1. monoclinic AgPdLa<sub>2</sub> [P2<sub>1</sub>/m, monoclinic]: r2SCAN meta-GGA B<sub>0</sub> 58 GPa
2. rhombohedral Y<sub>3</sub>Si<sub>2</sub> [R-3, rhombohedral]: r2SCAN meta-GGA B<sub>0</sub> 67 GPa
3. trigonal NbZrGeS<sub>6</sub> [P3m1, trigonal]: rVV10 B<sub>0</sub> 42 GPa
4. orthorhombic PtNiTa [Ama2, orthorhombic]: r2SCAN meta-GGA B<sub>0</sub> 250 GPa
5. orthorhombic RhPSe [Pca2<sub>1</sub>, orthorhombic]: r2SCAN meta-GGA B<sub>0</sub> 155 GPa
6. Hg3BeTe4 [P-43m]: r2SCAN meta-GGA B<sub>0</sub> 44 GPa
7. hexagonal GaNbZr [P6<sub>3</sub>/mmc, hexagonal]: r2SCAN meta-GGA B<sub>0</sub> 142 GPa
8. rock-salt ZrC [Fm-3m]: PBEsol, Reuss's bound at 300 K, on the crystal relaxed again in that B<sub>0</sub> 230 GPa [observed: bulk modulus = 214.2 GPa (NaCl type (B1), 298 K, sample density 6.118 g/cm3)]